Crystal & Space group & Functional & Remark & Result \\
\hline
MgCdSeTe & P3m1 & PET-OMat-S (machine-learned potential) & - & unit cell volume 127.9 Å³; number of atoms in the cell 4 \\
CoAsS$_{4}$ & C2/m & vdW-DF2 & - & volume of the unit cell 249.7 Å³; number of atoms in the cell 12 \\
Fe2 Ga1 Tc1 & Fm-3m, No. 225 & DFT-r2SCAN & - & cell volume (16 atoms) 208.2 Å³ \\
Ru$_{2}$GeO & R3m & DFT (LDA) & - & volume of the unit cell (hexagonal axes, 12 atoms) 151.0 Å³; volume per atom 12.59 Å³ \\
Sc$_{2}$MoN$_{2}$O$_{2}$ & P-6m2 & DFT-PBEsol & - & unit cell volume 83.34 Å³; number of formula units Z 1 \\
Y$_{3}$PdZn$_{2}$ & P4/mmm & MACE-MPA-0 (machine-learned potential) & - & unit cell volume 135.1 Å³; number of formula units Z 1 \\
Ti2NbV & Imm2 & DFT-r2SCAN & - & volume of the unit cell (8 atoms) 135.1 Å³ \\
Y$_{3}$Mg$_{3}$CuAuGa & P-6 & DFT-r2SCAN & - & cell volume 200.1 Å³; number of atoms in the cell 9 \\
Y$_{11}$CrW$_{12}$O$_{48}$ & P2/m & r2SCAN+U & - & cell volume (72 atoms) 925.2 Å³; volume per atom 12.85 Å³ \\
bcc Fe & Im-3m & DFT-PBE & - & cell volume (2 atoms) 22.72 Å³ \\
RbKIn2PbSn & Imm2 & BLYP & - & unit cell volume 962.5 Å³; number of atoms in the cell 24 \\
1T-GeI$_{2}$ & - & PBE+D3 & - & cell volume V 105.3 Å³; number of atoms in the cell 3 \\
Sr$_{2}$PbTeO$_{6}$ & C2/m & DFT-HSE06 & - & cell volume (20 atoms) 304.8 Å³ \\
MgYZn2Ga & I-4m2 & OFR2 & - & volume of the unit cell (10 atoms) 186.7 Å³; volume per atom 18.67 Å³ \\
InGaSeTe & P-6m2 & rev-vdW-DF2 & - & volume of the conventional unit cell 240.5 Å³; number of formula units Z 2 \\
SmRh$_{3}$C & Pm-3m & mBEEF & doubtful: the cell isn't fully relaxed & volume of the unit cell 72.66 Å³; number of formula units Z 1 \\